Calculations on CeZn3As3 in Ama2 with DFT-r2SCAN yield an electron m* (∥ b) of 0.48 m_0, an electron mass parallel to the c-axis of 0.64 m_0 and an electron effective mass along the a axis of 0.94 m_0.
Calculations on AgCuHgF6 in P42nm with DFT-r2SCAN yield a magnetization M of 0.22 μB/atom.
Calculations on the (310) HfRe surface in Pm-3m with DFT-PBEsol yield a vacuum work function of 3.84 eV.
Calculations on Ni5(TeO3)4Br2 in C2/c with r²SCAN+U+rVV10 yield a calculated E_g of 3.04 eV.
Calculations on Sc2ZrO in P63/mmc with DFT-r2SCAN yield a bulk elastic modulus of 106 GPa.
With DFT-r2SCAN, we obtain for Nb2RuB2 in P4/mbm an intraband plasma frequency of 4.30 eV, a Fermi velocity v_F (rms) of 4.16 ×10⁵ m/s, an interconnect figure of merit ρλ of 12.0 ×10⁻¹⁶ Ω m², an ω_p,min of 3.94 eV, a maximum plasma frequency of 4.95 eV and a resistivity–mean free path product along the best axis of 8.61 ×10⁻¹⁶ Ω m².
Calculations on ScCrCl6 in C2 with r²SCAN+U+rVV10 yield a μ_0M_s of 0.18 T.
With DFT-r2SCAN, we obtain for Nb2NiRh in I4/mmm an unscreened intraband plasma energy of 6.41 eV, a minimum unscreened plasma energy over polarizations of 6.32 eV, a lowest plasmon energy ħω_pl of 13.79 eV, a plasmonic quality factor −ε_1/ε_2 at 633 nm of 0.42, a solar absorptance α_s (opaque) of 32 % and a luminous transmittance T_lum for a 10 nm thin film of 16 %.
Calculations on Pd2AgZn in Fm-3m with DFT-r2SCAN yield a mean atomic volume of 15.1 Å^3/atom.
With DFT-r2SCAN, we obtain for ordered Rb0.25Na0.5Li0.25H in Cmcm a mean atomic volume of 15.6 Å^3/atom.
With DFT-r2SCAN, we obtain for FeIn in P4/mmm a bulk elastic modulus of 103 GPa.
With LC-ωPBE, we obtain for Cd4OS3 in Pmn21 (uniaxial [100] strain of +3%) a calculated direct band gap of 6.768 eV.